{"compound": "C1 N4 Ta4 Ti1", "space_group": "P3m1, No. 156", "method": "PBEsol+DMFT", "γ [mJ/(mol K²)]": 14.21}
{"compound": "Co3 Sc2 Sn2", "space_group": "R3m, No. 160", "method": "PBEsol+DMFT", "γ [mJ/(mol K²)]": 13.419}
{"compound": "CoIn", "space_group": "Pm-3m", "method": "PBEsol+DMFT", "γ [mJ/(mol K²)]": 9.954}
{"compound": "Co3Pt8", "space_group": "C2/m", "system": "on the lattice of Co3Ni8", "method": "PBEsol+DMFT", "γ [mJ/(mol K²)]": 56.87}
{"compound": "Co4 Pt3", "space_group": "I4/mmm, No. 139", "method": "PBEsol+DMFT", "γ [mJ/(mol K²)]": 166.11}
{"compound": "Ni2 Sn1 Y2", "space_group": "Immm, No. 71", "method": "PBEsol+DMFT", "γ [mJ/(mol K²)]": 7.765}
{"compound": "ε-titanium monoxide (TiO)", "method": "PBEsol+DMFT", "γ [mJ/(mol K²)]": 0.526}
{"compound": "Ti2WMoCo8", "space_group": "P3m1", "method": "PBEsol+DMFT", "γ [mJ/(mol K²)]": 87.07}
{"compound": "Al4 Co6 Cu1 Ni1", "space_group": "I4/mmm, No. 139", "method": "PBEsol+DMFT", "γ [mJ/(mol K²)]": 79.18}
{"compound": "Nb2WAl", "space_group": "P4/mmm", "method": "PBEsol+DMFT", "γ [mJ/(mol K²)]": 7.660}
{"compound": "A15 Nb₃Ga", "space_group": "Pm3̄n, No. 223", "method": "PBEsol+DMFT", "γ [mJ/(mol K²)]": 18.684, "experimental value": "Sommerfeld coefficient 46 mJ/(mol K²) (A15)"}
{"compound": "Ba1 Mg1 Ni5 P2", "space_group": "P4/mmm, No. 123", "method": "PBEsol+DMFT", "γ [mJ/(mol K²)]": 19.026}
{"compound": "Fe1 Ge1 Ta1", "space_group": "Pnma, No. 62", "method": "PBEsol+DMFT", "γ [mJ/(mol K²)]": 8.403}
{"compound": "Au1 C2 Cr4 Ge1", "space_group": "P6̄m2, No. 187", "method": "PBEsol+DMFT", "γ [mJ/(mol K²)]": 23.592}
{"compound": "Fe1 P1 Sb1", "space_group": "Pmn2₁, No. 31", "method": "PBEsol+DMFT", "γ [mJ/(mol K²)]": 5.085}
{"compound": "Nb1 O4 Ru1(001) surface", "space_group": "P4̄2₁m, No. 113", "system": "t_film = 11.5 Å", "method": "PBEsol+DMFT", "γ [mJ/(mol K²)]": 12.624}
{"compound": "Co1 Sb2 Sm1(100) surface", "space_group": "P4/nmm, No. 129", "system": "t_film = 8.6 Å", "method": "PBEsol+DMFT", "γ [mJ/(mol K²)]": 16.576}
{"compound": "Ni2 Pd3 Pt4", "space_group": "Immm, No. 71", "method": "PBEsol+DMFT", "γ [mJ/(mol K²)]": 71.919}
{"compound": "Hf2 N4 Nb1 Zr1(100) surface", "space_group": "I4̄m2, No. 119", "system": "t_film = 4.5 Å", "method": "PBEsol+DMFT", "γ [mJ/(mol K²)]": 11.648}
{"compound": "Cu1 In1 Ir1 Ti1", "space_group": "F4̄3m, No. 216", "method": "PBEsol+DMFT", "γ [mJ/(mol K²)]": 8.600}
{"compound": "corundum-type vanadium(III) oxide (V2O3)", "system": "under uniaxial strain of +0.8% in the [0001] direction", "method": "PBEsol+DMFT", "γ [mJ/(mol K²)]": 75.45}
{"compound": "Co1 Ir9 Ru2", "space_group": "P4/mmm, No. 123", "system": "+2.4% (001) biaxial strain", "method": "PBEsol+DMFT", "γ [mJ/(mol K²)]": 32.50}
{"compound": "Co1 Fe3 Ta2", "system": "(101̄0) slab, about 12 Å thick, orientation given in the ordered crystal's axes, with molybdenum in place of the outermost iron", "method": "PBEsol+DMFT", "γ [mJ/(mol K²)]": 47.838}
{"compound": "Al1 Pd1 Ti1 Zn1", "space_group": "F4̄3m, No. 216", "method": "PBEsol+DMFT", "γ [mJ/(mol K²)]": 5.020}